Task: estimate the DFT (r2SCAN) result for Y2In2Ga (C2/m).
Answer: unscreened Drude plasma frequency ħω_p 3.05 eV, lowest bare plasma energy over all polarisations 2.82 eV, lowest plasmon energy 12.83 eV, absorptance averaged over the solar spectrum in the opaque limit 46 %, luminous transmittance of a 10 nm thick film 25 % and width of the hyperbolic frequency range 0.00 eV

Q: What does HSE06+D3 give for ZnBeC₈O₈N₁₂H₂₀Cl₄ (P1̄, triclinic)?
A: The calculated min. direct gap is 6.09 eV, the mass per unit volume is 1.93 g/cc and the E_hull (compound itself excluded from the hull) is 44 meV atom⁻¹.

Q: What does r2SCAN with HSE06 band edges give for Ti vacancy in SrTiO3 (P4mm) (remark: further charges may be stable; By its imaginary polar vibration the perfect crystal would distort at 0 K, and these numbers are for the undistorted form)?
A: The E_ZPL (electron capture, initial charge +1) is 2.34 eV, the lattice relaxation energy for electron capture by the +1 charge state is 1.13 eV, the mean phonon energy Eph for capture of an electron by the +1 charge state is 95 meV, the HR factor S, lower limit (e⁻ capture, charge state +1) is 12.0, the classical ΔEb for nonradiative electron capture at charge +1 is 0.32 eV and the emission peak energy for radiative electron capture in charge state +1 is 1.21 eV.

Task: estimate the DFT (r2SCAN) result for HfTa₅Mn₆ (Cmmm, orthorhombic).
Answer: net spin moment 0.0 Bohr magnetons per atom